{"compound": "Sb", "space_group": "Im-3m", "method": "r2SCAN+rVV10", "ρ_calc [g/cc]": 7.63, "E_compound − E_competing phases [meV per atom]": 319, "cohesion energy [eV/atom]": 2.48, "density of states at the Fermi level [per eV per atom]": 0.59, "expt.": "Sb (R-3m): density = 6.69 g/cm³ (300 K), cohesive energy = 262.3 kJ/mol, or 2.719 eV per atom (enthalpy of atomization at 298 K)"}
{"compound": "LaCoO3", "space_group": "R-3c", "method": "r2SCAN+U", "ρ_calc [g/cc]": 7.06, "expt.": "density = 7280 kg/m³ (298 K, theoretical density from lattice constants)"}
{"compound": "tetragonal ZnSiP₂S₈", "space_group": "P-42m", "method": "optB86b-vdW", "ρ_calc [g/cc]": 2.28, "E_compound − E_competing phases [meV per atom]": 54}
{"compound": "hexagonal Y₃Mn₃Ga₂B", "space_group": "P-62m", "method": "r2SCAN meta-GGA", "ρ_calc [g/cc]": 5.64, "cohesion energy [eV/atom]": 4.14, "density of states at the Fermi level [per eV per atom]": 0.34}
{"compound": "rhombohedral Cs₂Te₄O₉", "space_group": "R3m", "method": "r2SCAN meta-GGA", "ρ_calc [g/cc]": 5.13, "cohesion energy [eV/atom]": 3.57}
{"compound": "trigonal Mg₃Ti₂O₅", "space_group": "P-3m1", "method": "r2SCAN meta-GGA", "ρ_calc [g/cc]": 4.42, "E_compound − E_competing phases [meV per atom]": 54, "cohesion energy [eV/atom]": 5.72}
{"compound": "L21 ScAu₂Al", "method": "r2SCAN meta-GGA", "ρ_calc [g/cc]": 11.01, "E_compound − E_competing phases [meV per atom]": 30, "cohesion energy [eV/atom]": 4.35, "density of states at the Fermi level [per eV per atom]": 0.44}
{"compound": "LuTeI", "space_group": "P3m1", "method": "r2SCAN+rVV10", "ρ_calc [g/cc]": 6.62, "E_compound − E_competing phases [meV per atom]": 45, "cohesion energy [eV/atom]": 4.35}
{"compound": "cubic Zr₃Pd₄Bi₄", "space_group": "P-43m", "method": "DFT (PBE)", "ρ_calc [g/cc]": 9.33, "E_compound − E_competing phases [meV per atom]": 40, "cohesion energy [eV/atom]": 4.46}
{"compound": "hexagonal MnNiSi", "space_group": "P6₃/mmc", "method": "DFT (PBEsol)", "ρ_calc [g/cc]": 7.058, "mean nearest-neighbor separation [Å]": 2.345, "unit cell dimension a [Å]": 3.907, "unit-cell parameter c [Å]": 5.045, "mean nearest-neighbour (NN) distance of nickel for a coordination number of 11 [Å]": 2.483, "expt.": "a = 4.04, c = 5.38 Å (hexagonal Ni2In type, 1273 K)"}
{"compound": "hexagonal Li₄Ir₃SnC", "space_group": "P6₃", "method": "r2SCAN meta-GGA", "ρ_calc [g/cc]": 9.60, "cohesion energy [eV/atom]": 4.47, "density of states at the Fermi level [per eV per atom]": 0.36}
{"compound": "trigonal MgZn₂N₂", "space_group": "P-3m1", "method": "r2SCAN+rVV10", "ρ_calc [g/cc]": 5.65, "cohesion energy [eV/atom]": 3.32}
{"compound": "Rb2NaBiBr6", "space_group": "Fm-3m", "method": "r2SCAN+rVV10", "ρ_calc [g/cc]": 4.09, "E_compound − E_competing phases [meV per atom]": 44, "cohesion energy [eV/atom]": 2.91}
{"compound": "trigonal MgPb₅", "space_group": "P-3m1", "system": "no spin", "method": "r2SCAN meta-GGA", "ρ_calc [g/cc]": 9.83, "cohesion energy [eV/atom]": 2.59, "density of states at the Fermi level [per eV per atom]": 0.48}
{"compound": "tetragonal SrAuF", "space_group": "P4/nmm", "method": "r2SCAN meta-GGA", "ρ_calc [g/cc]": 8.09, "E_compound − E_competing phases [meV per atom]": 91, "cohesion energy [eV/atom]": 4.46}
{"compound": "monoclinic GaAlI₂Cl₂", "space_group": "C2", "method": "r2SCAN+D4", "ρ_calc [g/cc]": 3.44}
{"compound": "cubic LaPt₄In", "space_group": "F-43m", "method": "r2SCAN+rVV10", "ρ_calc [g/cc]": 15.25, "E_compound − E_competing phases [meV per atom]": -18, "cohesion energy [eV/atom]": 6.11, "density of states at the Fermi level [per eV per atom]": 0.47}
{"compound": "orthorhombic RbCdScSe₃", "space_group": "Cmcm", "method": "r2SCAN+rVV10", "ρ_calc [g/cc]": 4.80, "E_compound − E_competing phases [meV per atom]": 40, "cohesion energy [eV/atom]": 3.85}
{"compound": "TiGeO3", "space_group": "R-3", "method": "r2SCAN+rVV10", "ρ_calc [g/cc]": 4.06, "cohesion energy [eV/atom]": 5.99}
{"compound": "2H-AgCoO₂", "method": "r2SCAN+U", "ρ_calc [g/cc]": 7.57, "E_compound − E_competing phases [meV per atom]": -85}
{"compound": "CuNiF6", "space_group": "R-3", "method": "r2SCAN meta-GGA", "ρ_calc [g/cc]": 4.52, "cohesion energy [eV/atom]": 3.52, "density of states at the Fermi level [per eV per atom]": 0.33}
{"compound": "orthorhombic TaIrSb", "space_group": "Pnma", "method": "DFT (PBE)", "ρ_calc [g/cc]": 15.40, "E_compound − E_competing phases [meV per atom]": 455, "cohesion energy [eV/atom]": 6.05, "density of states at the Fermi level [per eV per atom]": 0.82}
{"compound": "rhombohedral Cd₄N₂Te", "space_group": "R3", "method": "r2SCAN meta-GGA", "ρ_calc [g/cc]": 5.06, "E_compound − E_competing phases [meV per atom]": 378, "cohesion energy [eV/atom]": 2.09}
{"compound": "rhombohedral LiAl₂SbO₆", "space_group": "R3", "method": "r2SCAN meta-GGA", "ρ_calc [g/cc]": 4.86, "cohesion energy [eV/atom]": 5.35}
{"compound": "tetragonal ThIr₂Al₂", "space_group": "P4/nmm", "method": "r2SCAN meta-GGA", "ρ_calc [g/cc]": 12.06, "E_compound − E_competing phases [meV per atom]": 31, "cohesion energy [eV/atom]": 6.47, "density of states at the Fermi level [per eV per atom]": 0.76}
{"compound": "tetragonal Sr₄YbS₅", "space_group": "I4/m", "method": "r2SCAN meta-GGA", "ρ_calc [g/cc]": 4.30, "cohesion energy [eV/atom]": 4.84, "density of states at the Fermi level [per eV per atom]": 0.265}
{"compound": "orthorhombic CsNa₂AuO₂", "space_group": "Pnnm", "method": "r2SCAN meta-GGA", "ρ_calc [g/cc]": 5.66, "E_compound − E_competing phases [meV per atom]": -2, "cohesion energy [eV/atom]": 3.17}
{"compound": "alpha-BeSO₄", "method": "r2SCAN meta-GGA", "ρ_calc [g/cc]": 2.50, "E_compound − E_competing phases [meV per atom]": -185, "cohesion energy [eV/atom]": 5.00, "expt.": "density = 2.443 g/cm³ (tetragonal, 298 K)"}
{"compound": "cubic Cs₃FeF₆", "space_group": "Fm-3m", "method": "r2SCAN+U", "ρ_calc [g/cc]": 4.43, "E_compound − E_competing phases [meV per atom]": 6}
{"compound": "orthorhombic AuGaSe₂", "space_group": "Ibam", "method": "r2SCAN+rVV10", "ρ_calc [g/cc]": 7.36, "E_compound − E_competing phases [meV per atom]": -1, "cohesion energy [eV/atom]": 3.52}
{"compound": "cubic Ca₄Ga₃Al₃O₁₂Te", "space_group": "P-43n", "method": "r2SCAN meta-GGA", "ρ_calc [g/cc]": 3.21, "E_compound − E_competing phases [meV per atom]": 15, "cohesion energy [eV/atom]": 5.58}
{"compound": "tetragonal Ca₃InS₄", "space_group": "I4/mmm", "method": "r2SCAN+rVV10", "ρ_calc [g/cc]": 3.31, "E_compound − E_competing phases [meV per atom]": 56, "cohesion energy [eV/atom]": 4.68, "density of states at the Fermi level [per eV per atom]": 0.10}